DFT results

Task: estimate the DFT-r2SCAN result for O on N's site next to S on N's site in wurtzite GaN (space group P63mc).
Answer: lowest obtained energy ΔE_min at 4.5 Å defect spacing and charge +2, measured from the closest-pair configuration -0.11 eV

Task: estimate the r2SCAN+rVV10 result for Bi3InSn2Se8 (space group C2/m).
Answer: In–Se nearest-neighbor distance 2.74 angstrom, Sn–Se nearest-neighbor distance 2.74 angstrom and Bi–Se nearest-neighbor distance 2.81 angstrom

Q: What does r2SCAN+rVV10 with HSE06 band edges give for a H self-interstitial (H_{i}) in AgVO3·H2O (space group Pnma, #62) (growth conditions giving the lowest defect formation energy)?
A: The formation energy (EF = Eg/2) is 0.26 eV.

Q: What does DFT-PBEsol give for the La2YCu3O6(110) surface (space group C2/m, #12) (slab thickness = 10.8 Å)?
A: The surface energy is 0.7 J/m^2.

Q: What does r2SCAN+rVV10 give for Si0.63Mg0.37O1.63 glass (remark: a learned potential made the glass; this method failed its lab check; its conductivities tend to be low)?
A: The AF thermal conductivity at 300 K is 0.987 W/(m·K) and the thermal diffusivity D at T = 300 K is 0.483 mm²/s.

Q: What does r2SCAN+rVV10 with HSE06 band edges give for the HfSSe/ZrSSe vdW heterojunction?
A: The conduction band step from the bottom layer to the top layer is 0.152 eV.

Q: What does DFT-r2SCAN give for hexagonal LiCdBO3 (temperature: 600 K)?
A: The median phonon mean free path for heat conduction is 13 nm, the median phonon group velocity (heat-carrying modes) is 2.9 km s⁻¹ and the median phonon scattering time for heat-carrying modes is 4.7 ps.

Task: estimate the DFT-r2SCAN result for Li6CuF12 (space group R-3, #148).
Answer: average Bader volume of Li 3.0 Å³, average Bader volume of Cu 6.0 Å³ and average Bader volume of F 13.7 Å³

Q: What does r2SCAN+rVV10 give for Na3CeSb3Se8 (space group R-3m, #166)?
A: The volume is 27 A^3/atom.

Task: estimate the DFT-r2SCAN result for Y5O4(TeO3)2Br3 (space group C2/m, #12).
Answer: volume 17 A^3/atom

Task: estimate the HSE06 + SOC result for p-type transport in K4Ru(NO2)6 (space group R-3, #148) (remark: The holes are so heavy that they may hop rather than move in bands, which the calculation assumes).
Answer: highest power factor normalised by the relaxation time at 300 K 0.66 ×10¹⁰ W/(m K² s), highest power factor normalised by the relaxation time at 600 K 0.46 ×10¹⁰ W/(m K² s) and highest power factor normalised by the relaxation time at 900 K 0.58 ×10¹⁰ W/(m K² s)

Task: estimate the DFT-HSE06 result for a Cu vacancy (V_{Cu}) in Sr4Cu2O7 (space group P2_1/c, #14).
Answer: (+1/0) charge transition level above the VBM 0.96 eV, (+1/0) charge transition level below the CBM 1.22 eV, (0/-1) charge transition level above the VBM 1.27 eV and (0/-1) charge transition level below the CBM 0.90 eV

Q: What does r2SCAN+U give for RaNp(PO4)2 (space group C2/c, #15)?
A: The volume is 14 A^3/atom.

Task: estimate the r2SCAN+rVV10 shifted to the HSE06 gap result for BaSrPH (space group Amm2, #38).
Answer: long-wavelength refractive index 2.54, ε∞ 6.46, optical constant n at 589 nm 3.01, long-wavelength birefringence 0.072, refractive-index anisotropy at 589 nm 0.116 and E_onset (direct absorption, α = 1/μm) 1.92 eV

Task: estimate the DFT-r2SCAN result for MnPd3Ge2 (space group Pnma, #62).
Answer: ρλ along the worst axis 36.4 ×10⁻¹⁶ Ω m² and spin polarization of the current 51 %

Q: What does DFT-r2SCAN give for La12Ni5Al (space group Immm, #71)?
A: The number of 3p electrons per aluminum atom in filled states is 2.2 and the DOS-weighted average of E − EF over occupied Al 3p states is -1.19 eV.